Simulation summary

At the PBE+U level, lithium nickel vanadate (Imma, orthorhombic) (element: Li) shows an average Li binding energy of 4.87 eV atom⁻¹ and an average potential vs. Li metal for complete Li removal of 4.87 V.

According to r2SCAN+U, lithium cobalt arsenate (Imma, orthorhombic) (element: Li) has an average Li binding energy of 4.58 eV atom⁻¹, an average potential vs. Li metal for complete Li removal of 4.58 V, a ΔV/V0 on Li insertion (V0 = volume of the Li-free host) of 7.5 %, an energy of the fully Li-extracted structure relative to competing phases of 112 meV/atom and an average voltage for complete lithium deintercalation of 4.58 V.

At the r2SCAN+U level, LiCaCoF₆ (C2/c, monoclinic) (element: Li) shows an average Li binding energy of 6.23 eV atom⁻¹, an average potential vs. Li metal for complete Li removal of 6.23 V, a ΔV/V0 on Li insertion (V0 = volume of the Li-free host) of 3.3 %, an energy of the fully Li-extracted structure relative to competing phases of 6 meV/atom and an energy per unit mass of cathode active material vs. Li of 759 Wh/kg.